Simulation summary

Crystal	Method	Theoretical least direct gap [eV]	experimental value
2-manganese tetraphosphide	LAK	0.81	MnP4 (monoclinic 8-layer (8L), C2/c): band gap 0.28 eV (single crystal, thermal gap, twice the resistivity activation energy, resistivity vs temperature)